Computed values

Within DFT (r2SCAN), AgCuCdCl4 (Imma) is found to have an a-axis hole effective mass of 1.8 m_0 and a hole effective mass along [010] of 7.1 m_0. C17H14BrFO2S (P-1) was studied in r²SCAN+rVV10, where its effective mass mn* for electrons 7° away from [111] equals 2.9 m_0, its effective mass mn* for electrons 18° away from [1−10] equals 4.0 m_0 and its effective mass mn* for electrons 6° away from [11−1] equals 7.2 m_0. Within r²SCAN+rVV10 with HSE06 band edges, the Vac_Al defect in Ga3AlSb4 (P-43m) (remark: further charges may be stable) is found to have a PL FWHM (300 K, electron capture, initial charge -2) of 0.22 eV. Within r²SCAN+rVV10 with HSE06 band edges, the Pd_Ba defect in BaPdS2 (Cmcm) is found to have an emission linewidth at 300 K for hole capture by the -2 charge state of 0.25 eV. Hf5Fe4In (P4/mmm) was studied in DFT (r2SCAN), where its compression modulus equals 132 GPa. C8H10N8O4Zn2 (C2/c) was studied in r²SCAN+rVV10, where its number of electrons in occupied 2p states per N atom equals 3.8, its band center ε_2p − E_VBM of occupied N states equals -5.04 eV, its number of electrons in occupied 1s states per H atom equals 0.6 and its band center ε_1s − E_VBM of occupied H states equals -6.42 eV. WO3 (Cmcm) was studied in r²SCAN + SOC, where its intrinsic a-axis conductivity per unit relaxation time (σa/τ) at T = 900 K equals 0.00021 ×10¹⁸ per Ω m s, its ratio of b-axis electrical conductivity to relaxation time at 900 K without doping equals 0.00021 ×10¹⁸ per Ω m s and its intrinsic c-axis conductivity per unit relaxation time (σc/τ) at T = 900 K equals 0.00057 ×10¹⁸ per Ω m s. Rb2LiAlF6 (P-3m1) was studied in HSE06+BSE, where its Eb^exc of the direct-exciton ground state equals 1.677 eV and its index of refraction at 589 nm (excitons included) equals 1.454.